compound  symmetry  system  theory  remark  E_surf [J m-2]
SrCuSb(11-20) slab  P6₃/mmc  t_film = 4.5 Å  WC  -  0.9
silicon diselenide(110) slab  I-42d  t_film = 6.0 Å  DFT-PBE  -  0.4
lanthanum monoxide(110) slab  Fm-3m  t_film = 7.2 Å  PBE+D3  doubtful: it includes the strain energy of another functional's geometry  1.6
ThSiTe(001) slab  P4/nmm  -  r2SCAN+rVV10  -  0.4
ScNi(111) slab  Cmcm  nonmagnetic calculation  DFT (r2SCAN)  -  1.5
YZnPO  R-3m  (11-20) surface, 9.6 Å film  DFT-PBEsol  -  1.1
NbMo₅(100) slab  P2/m  t_film = 8.3 Å  DFT (r2SCAN)  -  3.3
Zn16TeS15  I-43m  (110) surface  DFT (r2SCAN)  -  0.5